{"compound": "NbWSe4", "space_group": "Pm", "method": "r2SCAN+rVV10", "exfoliation energy [meV/Å²]": 24.11}
{"compound": "Pd7Pt3", "space_group": "C2/m", "method": "DFT (r2SCAN)", "remark": "metallic, and in good metals electrons carry most of the heat", "bulk over shear modulus": 3.49, "longitudinal sound speed [km/s]": 4.40, "transverse sound speed [km/s]": 2.00, "mean sound speed [km/s]": 2.26, "Debye temperature [K]": 272, "minimum lattice thermal conductivity [W/(m K)]": 0.77}
{"compound": "2H-copper(I) aluminate", "method": "DFT-PBEsol", "lowest optical phonon at the zone centre (negative if imaginary) [cm⁻¹]": 72.54, "mean lattice thermal conductivity at 300 K [W/(m K)]": 60.92, "lattice thermal conductivity across the c axis at 300 K [W/(m K)]": 54.16, "lattice thermal conductivity along the c axis at 300 K [W/(m K)]": 74.45, "mean lattice thermal conductivity at 300 K with a single isotope of each element [W/(m K)]": 61.75, "lab value": "CuAlO2 (delafossite, R-3m): thermal conductivity 3.5 W/(m K) (298 K), thermal conductivity 3.5 W/(m K) (298 K, bulk material)"}
{"compound": "amorphous Si74Al26 oxynitride with 37% N", "method": "r2SCAN+rVV10", "remark": "a learned potential made the glass; this method failed its lab check; its conductivities tend to be low", "Allen-Feldman thermal conductivity at 300 K [W/(m K)]": 1.17, "thermal diffusivity at 300 K [mm²/s]": 0.564}
{"compound": "α-Al2O3", "space_group": "R-3c", "system": "C on Al's site next to Si on Al's site", "method": "DFT (r2SCAN)", "remark": "C_Al–Si_Al(-2) has rearranged away from the named sites; the host may rearrange around C_Al–Si_Al(-2); C_Al–Si_Al(-3) has rearranged away from the named sites; the host may rearrange around C_Al–Si_Al(-3)", "transition level above valence band (-2/-3) [eV]": 5.27}
{"compound": "Sr2LaPaBi4", "space_group": "P2/m", "method": "r2SCAN+rVV10", "formation energy [eV/atom]": -0.95}
{"compound": "Na2Li(NH2)3", "space_group": "P42/m", "system": "nitrogen interstitial (N_{i}), host decomposition products as atomic reservoirs", "method": "r2SCAN with HSE06 band edges", "formation energy with Fermi level in mid gap [eV]": 2.43}
{"compound": "MoS2 (molybdenum(IV) sulfide)", "space_group": "P63/mmc", "system": "neutral sulfur monovacancy (VS), S-rich conditions", "method": "HSE06+D3", "formation energy [eV]": 3.35}
{"compound": "BaHg2O2Cl2", "space_group": "P4/mbm", "method": "DFT (r2SCAN)", "mean on site force constant (Ba) [N/m]": 72, "mean on site force constant (Hg) [N/m]": 187, "mean on site force constant (O) [N/m]": 166, "mean on site force constant (Cl) [N/m]": 38}
{"compound": "Fe2O(SO4)2", "space_group": "C2/m", "method": "r2SCAN+U", "magnetic moment [μB/atom]": 0.00}
{"compound": "ordered YSc0.5Al0.5N2", "space_group": "C2/m", "method": "revTPSS", "calculated band gap [eV]": 0.26}
{"compound": "C4H10N2O", "space_group": "P21/c", "method": "r2SCAN+rVV10", "mean Bader charge (C) [e]": 0.60, "mean Bader charge (H) [e]": 0.15, "mean Bader charge (O) [e]": -1.30, "mean Bader charge (N) [e]": -1.32}